Cu₂Ba₃P₄ (C2/m) | r2SCAN | 400–700 nm absorption cross section per volume of a sphere in water in the small-particle limit 14 μm²/μm³ | 700–1350 nm absorption cross section per volume of a sphere in water in the small-particle limit 8.8 μm²/μm³
Ga₅RuZr (P4/mmm) | r2SCAN | 400–700 nm absorption cross section per volume of a sphere in water in the small-particle limit 14 μm²/μm³ | 700–1350 nm absorption cross section per volume of a sphere in water in the small-particle limit 7.2 μm²/μm³
GaTiCo₂ (P4/mmm) | r2SCAN | 400–700 nm absorption cross section per volume of a sphere in water in the small-particle limit 7.3 μm²/μm³ | 700–1350 nm absorption cross section per volume of a sphere in water in the small-particle limit 3.1 μm²/μm³
In₃HgK (I4mm) | r2SCAN | 400–700 nm absorption cross section per volume of a sphere in water in the small-particle limit 18 μm²/μm³ | 700–1350 nm absorption cross section per volume of a sphere in water in the small-particle limit 6.4 μm²/μm³
CuPdRhTi (Pmmm) | r2SCAN | 400–700 nm absorption cross section per volume of a sphere in water in the small-particle limit 7.7 μm²/μm³ | 700–1350 nm absorption cross section per volume of a sphere in water in the small-particle limit 1.8 μm²/μm³
PtNiLa₂ (Amm2) | r2SCAN | 400–700 nm absorption cross section per volume of a sphere in water in the small-particle limit 18 μm²/μm³ | 700–1350 nm absorption cross section per volume of a sphere in water in the small-particle limit 6.5 μm²/μm³
Pd5Ga6 (Immm) | r2SCAN | 400–700 nm absorption cross section per volume of a sphere in water in the small-particle limit 21 μm²/μm³ | 700–1350 nm absorption cross section per volume of a sphere in water in the small-particle limit 4.3 μm²/μm³
RhMg₂Ge (R3m) | r2SCAN | 400–700 nm absorption cross section per volume of a sphere in water in the small-particle limit 24 μm²/μm³ | 700–1350 nm absorption cross section per volume of a sphere in water in the small-particle limit 4.4 μm²/μm³
Au5Zn3 (Cmmm) | r2SCAN | 400–700 nm absorption cross section per volume of a sphere in water in the small-particle limit 21 μm²/μm³ | 700–1350 nm absorption cross section per volume of a sphere in water in the small-particle limit 1.9 μm²/μm³
Nb₂HfGe (Cmcm) | r2SCAN | 400–700 nm absorption cross section per volume of a sphere in water in the small-particle limit 13 μm²/μm³ | 700–1350 nm absorption cross section per volume of a sphere in water in the small-particle limit 4.1 μm²/μm³
Al₆ZnCuLa₂ (P4mm) | r2SCAN | 400–700 nm absorption cross section per volume of a sphere in water in the small-particle limit 12 μm²/μm³ | 700–1350 nm absorption cross section per volume of a sphere in water in the small-particle limit 4.4 μm²/μm³
ScZr8 (I4/mmm) | r2SCAN | 400–700 nm absorption cross section per volume of a sphere in water in the small-particle limit 16 μm²/μm³ | 700–1350 nm absorption cross section per volume of a sphere in water in the small-particle limit 4.9 μm²/μm³
Zr₅Sb₃Se (P6₃/mcm) | r2SCAN | 400–700 nm absorption cross section per volume of a sphere in water in the small-particle limit 18 μm²/μm³ | 700–1350 nm absorption cross section per volume of a sphere in water in the small-particle limit 4.7 μm²/μm³
SrCaAgIn (F-43m) | r2SCAN | 400–700 nm absorption cross section per volume of a sphere in water in the small-particle limit 29 μm²/μm³ | 700–1350 nm absorption cross section per volume of a sphere in water in the small-particle limit 12 μm²/μm³
In₅CrMg (P4/mmm) | r2SCAN | 400–700 nm absorption cross section per volume of a sphere in water in the small-particle limit 9.9 μm²/μm³ | 700–1350 nm absorption cross section per volume of a sphere in water in the small-particle limit 2.6 μm²/μm³
V4Mo3Ru (Pmmm) | r2SCAN | 400–700 nm absorption cross section per volume of a sphere in water in the small-particle limit 9.3 μm²/μm³ | 700–1350 nm absorption cross section per volume of a sphere in water in the small-particle limit 3.5 μm²/μm³
ordered Ba₀.₅Sr₀.₅As₃ (Cm) | r²SCAN+rVV10 | 400–700 nm absorption cross section per volume of a sphere in water in the small-particle limit 7.3 μm²/μm³ | 700–1350 nm absorption cross section per volume of a sphere in water in the small-particle limit 2.2 μm²/μm³
AuPdNb (Pnma) | r2SCAN | 400–700 nm absorption cross section per volume of a sphere in water in the small-particle limit 13 μm²/μm³ | 700–1350 nm absorption cross section per volume of a sphere in water in the small-particle limit 3.8 μm²/μm³
Zn₃Ni₄Ta₂ (P3̄m1) | r2SCAN | 400–700 nm absorption cross section per volume of a sphere in water in the small-particle limit 10 μm²/μm³ | 700–1350 nm absorption cross section per volume of a sphere in water in the small-particle limit 5.4 μm²/μm³
TiBiS₂ (P2/c) | r2SCAN | 400–700 nm absorption cross section per volume of a sphere in water in the small-particle limit 22 μm²/μm³ | 700–1350 nm absorption cross section per volume of a sphere in water in the small-particle limit 9.8 μm²/μm³
Hf₄SnC₂Bi (P6̄m2) | r2SCAN | 400–700 nm absorption cross section per volume of a sphere in water in the small-particle limit 17 μm²/μm³ | 700–1350 nm absorption cross section per volume of a sphere in water in the small-particle limit 5.9 μm²/μm³
BiSb (R3m) | r²SCAN+rVV10 | 400–700 nm absorption cross section per volume of a sphere in water in the small-particle limit 6.5 μm²/μm³ | 700–1350 nm absorption cross section per volume of a sphere in water in the small-particle limit 2.0 μm²/μm³
GaAu₂Cu₃ (Cmmm) | r2SCAN | 400–700 nm absorption cross section per volume of a sphere in water in the small-particle limit 24 μm²/μm³ | 700–1350 nm absorption cross section per volume of a sphere in water in the small-particle limit 1.8 μm²/μm³
PdPt6Zn5 (Immm) | r2SCAN | 400–700 nm absorption cross section per volume of a sphere in water in the small-particle limit 17 μm²/μm³ | 700–1350 nm absorption cross section per volume of a sphere in water in the small-particle limit 5.2 μm²/μm³
Ir₂LaCa₂ (Immm) | r2SCAN | 400–700 nm absorption cross section per volume of a sphere in water in the small-particle limit 15 μm²/μm³ | 700–1350 nm absorption cross section per volume of a sphere in water in the small-particle limit 5.5 μm²/μm³
Zn₅Sc₄Y (P4/mmm) | r2SCAN | 400–700 nm absorption cross section per volume of a sphere in water in the small-particle limit 17 μm²/μm³ | 700–1350 nm absorption cross section per volume of a sphere in water in the small-particle limit 6.9 μm²/μm³
PdIr₅ (Cmmm) | r2SCAN | 400–700 nm absorption cross section per volume of a sphere in water in the small-particle limit 7.0 μm²/μm³ | 700–1350 nm absorption cross section per volume of a sphere in water in the small-particle limit 1.7 μm²/μm³
ZnAuTi₂ (P4/mmm) | r2SCAN | 400–700 nm absorption cross section per volume of a sphere in water in the small-particle limit 16 μm²/μm³ | 700–1350 nm absorption cross section per volume of a sphere in water in the small-particle limit 7.3 μm²/μm³
ordered TaGa₀.₅Al₀.₅ (Cmcm) | r2SCAN | 400–700 nm absorption cross section per volume of a sphere in water in the small-particle limit 12 μm²/μm³ | 700–1350 nm absorption cross section per volume of a sphere in water in the small-particle limit 4.3 μm²/μm³
PdIr₃Sc₄ (P4/mmm) | r2SCAN | 400–700 nm absorption cross section per volume of a sphere in water in the small-particle limit 23 μm²/μm³ | 700–1350 nm absorption cross section per volume of a sphere in water in the small-particle limit 4.8 μm²/μm³
Sc6RuGa2 (P-62m) | r2SCAN | 400–700 nm absorption cross section per volume of a sphere in water in the small-particle limit 17 μm²/μm³ | 700–1350 nm absorption cross section per volume of a sphere in water in the small-particle limit 6.7 μm²/μm³
Pt₆TaMg₅ (Cmmm) | r2SCAN | 400–700 nm absorption cross section per volume of a sphere in water in the small-particle limit 17 μm²/μm³ | 700–1350 nm absorption cross section per volume of a sphere in water in the small-particle limit 5.1 μm²/μm³